DFT results

| Compound | Space group | Theory | Lowest optical phonon at the zone centre (negative if imaginary) [cm⁻¹] |
|---|---|---|---|
| wurtzite CdTe | P63mc | WC | 26.99 |